Within r²SCAN with HSE06 band edges, Si on Hf's site in monoclinic HfO2 [P21/c] (remark: further charges may be stable) is found to have a number of unpaired electrons per defect of charge -2 of 0.00.
A substitutional phosphorus impurity at the chromium site (P_Cr) in MgCrO₄ (magnesium chromate(VI)) [Cmcm, no. 63] was studied in r²SCAN with HSE06 band edges (remark: further charges may be stable), where its number of unpaired electrons per defect of charge 0 equals 1 and its number of unpaired electrons per defect of charge -1 equals 0.00.
A substitutional indium impurity at the cadmium site (In_Cd) in CdZn₂S₃ [Cc, no. 9] was studied in r²SCAN with HSE06 band edges (remark: further charges may be stable), where its number of unpaired electrons per defect of charge +1 equals 0.00 and its number of unpaired electrons per defect of charge 0 equals 1.
Within r²SCAN with HSE06 band edges, Sr vacancy in SrSnO3 [Imma] (remark: The perfect crystal gains by a distortion that a defect or a carrier set off in another calculation, so it is probably unstable at 0 K, and these numbers are for the undistorted form) is found to have a number of unpaired electrons per defect of charge -1 of 1 and a number of unpaired electrons per defect of charge -2 of 0.00.